Simulation summary

We ran r2SCAN on NaTl3Ag2Mg2Hg2S10 (C222) and found that its unit cell volume (Z = 2) is 1020 Å³.
We ran r2SCAN+rVV10 on Tl3YNp2Te6 (C2/m) and found that its unit cell volume (Z = 2) is 845.5 Å³.
We ran PET-OMAD-S (machine-learned potential) on Tl2HCl (P4/mmm) and found that its unit cell volume is 109.4 Å³, its number of atoms in the cell is 4 and its volume per atom is 27.34 Å³.
When Sr4Nb2TiPbO12 (P4/mmm) is calculated with PBE, the volume of the unit cell (Z = 1) is 289.4 Å³ and the volume per atom is 14.47 Å³.
We ran r2SCAN on GaAsO4 (I-4) and found that its volume of the conventional unit cell is 194.3 Å³, its number of atoms in the cell is 12 and its volume per atom is 16.19 Å³.
We ran r2SCAN on BaMn2Bi2 (I4/mmm) (remark: not the ground state; doubtful: it relaxed to a cell whose proportions differ from the given one's by over 8%) and found that its cell volume V is 305.8 Å³ and its number of atoms in the cell is 10.
We ran PET-OMAD-S (machine-learned potential) on L12 ZrRh3 (Pm-3m) and found that its unit-cell volume (4 atoms) is 59.35 Å³.
When forsterite (Mg2SiO4) (Pnma) is calculated with r2SCAN0, the conventional cell volume (28 atoms) is 283.9 Å³.
When Sc2MnCuSi4 (Amm2) is calculated with PBEsol, the unit cell volume (16 atoms) is 240.5 Å³.
When LaScO3 (R-3) is calculated with r2SCAN, the cell volume V (hexagonal axes, 30 atoms) is 430.8 Å³.
We ran r2SCAN+rVV10 on SnMoO4 (P213) and found that its conventional cell volume (24 atoms) is 373.7 Å³.
We ran r2SCAN on WMoSO3 (Amm2) and found that its cell volume (12 atoms) is 153.0 Å³ and its volume per atom is 12.75 Å³.